{"formula": "ordered Zr2Se2.5S0.5", "sg": "C2/m", "xc": "DFT-r2SCAN", "bulk resistivity times mean free path along the axis where the product is largest [×10⁻¹⁶ Ω m²]": 281}